Simulation summary

r2SCAN with HSE06 band edges run on AgCoO2 (space group P63/mmc), C-for-O substitution, site 4f at 1/3 2/3 0.16 (remark: further charges may be stable) finished: structural relaxation energy after a defect of charge -1 captures a hole = 0.21 eV, ⟨ħω⟩ (h⁺ capture, initial q = -1) = 32 meV, Huang–Rhys factor S (lower bound, hole capture, q = -1) = 6.7